Computed values

With DFT (PBEsol), we obtain for In2S3 in Imm2, No. 44 a unit cell volume (Z = 2) of 255.6 Å³.
Calculations on YInSe2S in Cm, No. 8 with PET-MAD-S 1.6+D3(BJ) (machine-learned potential) yield a unit cell volume (Z = 4) of 553.4 Å³.
With r2SCAN meta-GGA, we obtain for Y6Ni2Ag in Immm, No. 71 a unit cell volume (36 atoms) of 896.4 Å³.
Calculations on Pr2Pd2O7 in Fd-3m with r2SCAN meta-GGA yield a unit cell volume (Z = 8) of 1140 Å³.
With DFT (PBE), we obtain for AlB2-type ZrB2 in P6/mmm, No. 191 a unit cell volume of 30.74 Å³, a number of atoms in the cell of 3 and a volume per atom of 10.25 Å³.
With WC, we obtain for In3GaSb2As2 in Amm2 a unit cell volume (16 atoms) of 503.6 Å³.
Calculations on Li2Cd5O5 in C2/m with r2SCAN meta-GGA yield a unit cell volume of 320.9 Å³ and a number of atoms in the cell of 24.
Calculations on Fe5CoSe6 in P-3m1, No. 164 with DFT (PBE) yield a unit cell volume of 189.7 Å³, a number of formula units Z of 1 and a volume per atom of 15.81 Å³.
Calculations on NbMg in Pm-3m, No. 221 with DFT (PBEsol) yield a unit cell volume (2 atoms) of 36.48 Å³.
With OFR2, we obtain for SiC in C2/m a unit cell volume (Z = 8) of 174.1 Å³ and a volume per atom of 10.88 Å³.
With r2SCAN meta-GGA, we obtain for Mg2RuZn in Fm-3m a unit cell volume (16 atoms) of 247.8 Å³ and a volume per atom of 15.49 Å³.
Calculations on KSiBO4 in P6_3, No. 173 with HSE06 hybrid DFT yield a unit cell volume (14 atoms) of 163.9 Å³.